| Compound | Space group | Case | Method | Remark | Result |
|---|---|---|---|---|---|
| MgScIrPt intermetallic | F-43m | - | r2SCAN+rVV10 | - | volume 15.9 Å3/atom |
| InAlO3 (indium aluminum oxide) | Pnma | electrons in the conduction band | HSE06 + spin-orbit coupling | - | S (300 K, doping 1e+18 cm⁻³) -340 μV/K; S (300 K, doping 1e+19 cm⁻³) -157 μV/K; S (300 K, doping 1e+20 cm⁻³) -44 μV/K |
| MgSb2S4 | Pnma | light: 520, lifetime: 1, gap: HSE06, bands: semilocal | HSE06, with r2SCAN's spin-orbit correction | - | calculated cell absorber Eg 1.89 eV |
| Pt2ZrO6 (platinum zirconium oxide) | P-31m | - | DFT-r2SCAN | - | electric field gradient Vzz at Zr -1.08 ×10²¹ V/m²; zirconium electric field gradient (EFG) asymmetry parameter 0.00; absolute value of the nuclear quadrupole coupling constant of zirconium 4.58 MHz; highest NQR transition frequency for Zr 1.38 MHz; electric field gradient Vzz at O -13.7 ×10²¹ V/m²; oxygen electric field gradient (EFG) asymmetry parameter 0.30 |
| La2CoGa7 intermetallic | P-4m2 | - | DFT-r2SCAN | - | volume 19.6 Å3/atom |
| Pm-3n V3Sb(100) on I4/mcm TiSb2(110) | - | - | r2SCAN+rVV10 | - | interfacial work of separation 2.72 J/m^2; minimum interfacial distance 2.52 angstrom; contact potential difference (CPD) -1.31 eV |
| In3Ga3P2As4 | P3m1 | - | DFT-r2SCAN | - | E_form -0.39 eV/atom |
| OsSiAsP | Pnma | (2 0 1) facet | DFT-r2SCAN | - | surface energy per unit area 1.63 J/m^2 |
| Hg2PdF4 | Immm | - | r2SCAN+rVV10 | - | average Bader charge of Hg 0.76 e; average Bader charge of Pd 1.08 e; average Bader charge of F -0.65 e |
| Sc2CoNi | P4/mmm | - | DFT-r2SCAN | - | unscreened Drude plasma frequency ħω_p 5.39 eV; lowest unscreened intraband plasma energy over electric-field directions 4.95 eV; lowest volume plasmon energy Ep 13.61 eV; solar absorptivity of the opaque material 47 %; luminous transmittance of a 10 nm thick film 36 %; hyperbolic window width 0.00 eV |
| BaSb2 (barium antimonide) | I4/mmm | - | DFT-r2SCAN | - | magnetization M 0.00 μB/atom |
| film of Sc5Si3(0001) [P63/mcm] on Ac(111) [Fm-3m] | - | - | r2SCAN+rVV10 | - | interfacial work of separation 1.97 J/m^2; minimum interfacial distance 3.14 angstrom; contact potential difference (CPD) 1.10 eV |
| BaMgAsF | P4/nmm | hydrogen at an interstitial site, in the growth that favours it most | r2SCAN with HSE06 band edges | - | formation energy ΔEf with the Fermi level at the center of the bandgap 1.57 eV |
| La4Se3S | Pm-3m | - | DFT (LDA) | - | K0 86 GPa |
| TaVMn2Fe2Ge2 | P-4m2 | - | DFT-r2SCAN | - | absolute value of the nuclear quadrupole coupling constant of vanadium 2.48 MHz; highest NQR transition frequency for V 0.532 MHz; electric field gradient Vzz at Mn 1.57 ×10²¹ V/m²; manganese electric field gradient (EFG) asymmetry parameter 0.51; absolute value of the nuclear quadrupole coupling constant of manganese 12.5 MHz; highest NQR transition frequency for Mn 3.58 MHz |
| ZrTe2 | R-3m | -2.4% uniaxial strain along [11-20] | vdW-DF3-opt2 | - | volume 30.6 Å3/atom |
| VSe4I | C2/c | - | r2SCAN+rVV10 | - | net μ_spin (SOC) 0.11 μB per formula unit |
| double perovskite Ba2CaIrO6 | - | (1 1 1) facet, terminated by a half-occupied layer of Ca over Ba, from the bulk band edges | DFT-r2SCAN | - | surface electron affinity χ 2.19 eV |
| Ta0.58Y0.34Zr0.08O2.12 glass | - | - | r2SCAN+rVV10 | a learned potential made the glass | average BEC of O -2.41 e; average BEC of Ta 5.69 e; average BEC of Y 4.10 e; average BEC of Zr 5.29 e |
| YRhAu2 intermetallic | I4/mmm | - | DFT-r2SCAN | - | Y 4d contribution to N(EF) in states per eV per Y atom 0.36; Rh 4d contribution to N(EF) in states per eV per Rh atom 0.29; Au 5d contribution to N(EF) in states per eV per Au atom 0.030 |
| Cu3MoO6 (copper molybdenum oxide) | Pa-3 | - | r2SCAN+U | - | largest atom-resolved magnetic moment 0.67 μ_B; saturation magnetisation μ_0M_s 0.00 T; ferromagnetic stabilization energy relative to the lowest competing magnetic order -21 meV per magnetic atom |
| Al0.43Y0.38Hf0.19O1.6 glass | - | - | r2SCAN+rVV10 | a learned potential made the glass; this method failed its lab check; its conductivities tend to be low | vibrational thermal conductivity at 100 K in the Allen–Feldman model 0.421 W/(m K); vibrational thermal conductivity at 150 K in the Allen–Feldman model 0.599 W/(m K); vibrational thermal conductivity at 200 K in the Allen–Feldman model 0.731 W/(m K); vibrational thermal conductivity at 250 K in the Allen–Feldman model 0.826 W/(m K); vibrational thermal conductivity at 400 K in the Allen–Feldman model 0.982 W/(m K); vibrational thermal conductivity at 500 K in the Allen–Feldman model 1.03 W/(m K) |
| AuSbO4 | C2/c | - | DFT-r2SCAN | - | average Bader charge of Au 1.27 e; average Bader charge of Sb 2.91 e; average Bader charge of O -1.04 e |
| Zr2Pd2Au intermetallic | Cmcm | - | DFT-r2SCAN | - | Zr 4d contribution to N(EF) in states per eV per Zr atom 0.89; Pd 4d contribution to N(EF) in states per eV per Pd atom 0.11; Au 5d contribution to N(EF) in states per eV per Au atom 0.18 |